First-principles data

| Crystal | Space group | Case | Theory | Remark | Result |
|---|---|---|---|---|---|
| LiRb2PO4 | Cmc21 | temp. 300 K | r2SCAN | - | frequency below which heat is carried (50%) 44 cm-1; frequency below which heat is carried (90%) 163 cm-1 |
| Ga4Sr3 | Cmcm | - | r2SCAN | - | interband ε2 (3 eV) 8.2; interband ε2 (5 eV) 4.2 |
| PdAl2O4 | P2/m | - | r2SCAN+rVV10 | - | calculated band gap 0.00 eV |
| CuCaO2 | Cmcm | - | r2SCAN | - | hole mass (along c) 0.32 m_e; hole mass (along b) 3.3 m_e; hole mass (along a) 41 m_e |
| TiPtGe(110)/Sr2SnS4(010) interface, coincidence cell 2 | - | - | r2SCAN+rVV10 | - | work of separation 1.44 J/m²; shortest distance across 2.33 Å; interface dipole 1.18 eV |
| PtCu2Ho2Ba3O10 | C2/m | - | r2SCAN | - | electron density of states mass 22 m_e; effective density of conduction states at 300 K 2.6e+21 per cm³; distance to the next conduction band of its spin 1.18 eV; hole mass 6.4 m_e; hole density of states mass 5.5 m_e; effective density of valence states at 300 K 3.3e+20 per cm³ |
| VMnCsF6 | P-31c | - | PBEsol+DMFT | - | largest lasting moment of a d shell in the paramagnet 4.916 μB; largest instantaneous moment of a d shell 4.924 μB |
| BaY3InSi2 | Pm | - | r2SCAN | the magnetic order is undecided | net moment 0.08 μB per atom |